At the DFT-PBEsol level, RbIrS2 in R-3m shows a lowest q = 0 optical phonon frequency ν_opt (minus sign if imaginary) of 79.30 cm-1, a mean clamped-ion dielectric constant of 9.266 and a long-wavelength index of refraction (isotropic average) of 3.044.

At the DFT (r2SCAN) level, a (010)-oriented surface of GaV2O5 in P-1 (outermost layer 2 O, subsurface 2 O and GaVO2) shows a γ_surf of 1.14 J m⁻².